{"compound": "HfC", "space_group": "P63mc", "system": "N substituting for C (4-fold site), 1 in 16", "method": "DFT-HSE06", "computed widest gap in the density of states around E_F [eV]": 1.011, "computed occupied-unoccupied gap [eV]": 0.000}
{"compound": "phi-AgIn2", "method": "DFT-PBEsol", "computed bandgap [eV]": 0.0, "experiment": "band gap = 0 eV (C16, a metal, no gap)"}
{"compound": "rhombohedral Na5CN2", "space_group": "R-3m, No. 166", "method": "DFT-r2SCAN", "E_f [eV per atom]": -0.3}
{"compound": "monoclinic Ba2Fe6O11", "space_group": "C2/m, No. 12", "method": "r2SCAN+U", "D_calc [g/cm^3]": 5.02}